{"formula": "AlTiSe3", "sg": "P21/m", "xc": "HSE06+D3", "unit cell volume (Z = 2) [Å³]": 218.9}
{"formula": "tetragonal FeNiRh2", "sg": "I-4m2", "xc": "DFT-r2SCAN", "unit cell volume [Å³]": 102.2, "number of atoms in the cell": 8}
{"formula": "rhombohedral LiVI3", "sg": "R3c", "xc": "r2SCAN+rVV10", "unit cell volume (hexagonal axes) [Å³]": 878.7, "number of formula units Z": 6, "volume per atom [Å³]": 29.29}
{"formula": "monoclinic Y5ZrN6", "sg": "C2/m", "xc": "DFT-r2SCAN", "unit cell volume [Å³]": 338.2, "number of atoms in the cell": 24}
{"formula": "Ruddlesden-Popper Ca4Ti3O10", "xc": "r2SCAN+rVV10", "unit cell volume [Å³]": 788.1, "number of formula units Z": 4}
{"formula": "tetragonal Ti2NbMoN2", "sg": "P4mm", "xc": "DFT-r2SCAN", "unit cell volume (6 atoms) [Å³]": 74.03, "volume per atom [Å³]": 12.34}
{"formula": "tetragonal MgAg2SiSe4", "sg": "I-4", "xc": "DFT (LDA)", "unit cell volume (Z = 2) [Å³]": 380.7}
{"formula": "trigonal Sc2YAlN4", "sg": "P3m1", "xc": "DFT-r2SCAN", "unit cell volume (8 atoms) [Å³]": 111.4}
{"formula": "monoclinic OsRuFe2P4", "sg": "Pm", "xc": "DFT-r2SCAN", "unit cell volume (8 atoms) [Å³]": 98.97}
{"formula": "orthorhombic CaC2O5", "sg": "Fdd2", "xc": "DFT-r2SCAN", "unit cell volume (Z = 8) [Å³]": 718.1}
{"formula": "TmFeSi3", "sg": "Cmmm", "xc": "DFT-PBE", "unit cell volume (20 atoms) [Å³]": 326.8}
{"formula": "tetragonal Rb2ZrCl4Br2", "sg": "I4/m", "xc": "PET-OMat-S+D3(BJ) (machine-learned potential)", "unit cell volume (Z = 2) [Å³]": 556.9}